Calculated properties

- rhombohedral FePtF6 [R-3]: PET-OMat-S (machine-learned potential) incompressibility 32 GPa
- Li2BaSiO4 [P63cm]: DFT-r2SCAN incompressibility 82 GPa
- orthorhombic Ta3W2Mo3 [Pmmm]: DFT-r2SCAN incompressibility 260 GPa
- orthorhombic Hf3Rh2PdGaAl2 [Amm2]: DFT-PBEsol incompressibility 164 GPa
- rhombohedral Ba3AgSbO6 [R-3c]: DFT-r2SCAN incompressibility 95 GPa
- BaRh6Ge3Si [P-6m2]: DFT-r2SCAN incompressibility 174 GPa
- rhombohedral ScCrO3 [R-3]: DFT-r2SCAN incompressibility 206 GPa
- Sc2Nb3Ge3 [Amm2]: DFT-r2SCAN incompressibility 140 GPa
- rhombohedral Bi8S3 [R-3m]: r2SCAN+rVV10 incompressibility 37 GPa
- tetragonal Ta4CoAs [I422]: DFT-r2SCAN incompressibility 226 GPa
- tetragonal IrB [I41md]: DFT-r2SCAN incompressibility 338 GPa
- trigonal RbKZn2As2 [P-3m1]: DFT-PBEsol incompressibility 35 GPa
- LaIr2Zn2 [P4/mmm]: DFT-r2SCAN incompressibility 130 GPa
- cubic ZrPdCu4 [F-43m]: EAM (force field) incompressibility 150 GPa
- orthorhombic Sc3PtC4 [Immm]: DFT-r2SCAN incompressibility 194 GPa
- rhombohedral Li2AlB2 [R-3m]: r2SCAN+rVV10 incompressibility 60 GPa
- orthorhombic CsLaCdTe3 [Cmcm]: r2SCAN+rVV10 incompressibility 20 GPa
- tetragonal MnCoAl2 [I4/mmm]: DFT-r2SCAN incompressibility 140 GPa
- orthorhombic LiTi2TaN4 [Pmma]: DFT-r2SCAN incompressibility 275 GPa
- Y2Pt6B [R-3m]: DFT-r2SCAN incompressibility 190 GPa
- orthorhombic Sc4GeSe3 [Cmmm]: DFT-PBEsol incompressibility 86 GPa
- Ni4TaNb4Sb3O24 [P1]: r2SCAN+U incompressibility 195 GPa
- tetragonal Mo2N: r2SCAN+rVV10 incompressibility 325 GPa [experiment: Mo2N (phase not stated): bulk modulus = 301 GPa]
- Rb2InAlSn4 [P21]: DFT-r2SCAN incompressibility 34 GPa
- monoclinic Nb5W [C2/m]: DFT-PBEsol incompressibility 200 GPa
- PrLuO3 [Pnma]: DFT-r2SCAN incompressibility 158 GPa
- orthorhombic MgScMoO4 [Imma]: DFT-PBEsol incompressibility 181 GPa
- cubic Co2Rh [Fd-3m]: DFT-r2SCAN incompressibility 231 GPa
- hexagonal Zr6CoAs2 [P-62m]: DFT-r2SCAN incompressibility 131 GPa
- yttrium aluminium monoclinic (Y4Al2O9): DFT-r2SCAN incompressibility 143 GPa
- rhombohedral Fe3AlGe [R-3m]: MACE-MPA-0 (machine-learned potential) incompressibility 112 GPa
- orthorhombic Sr4CaMg3 [Pmmm]: DFT-r2SCAN incompressibility 18 GPa